DFT results

Ba2Nb2O7 in Cmc21 by DFT-r2SCAN -> static dielectric constant 82.4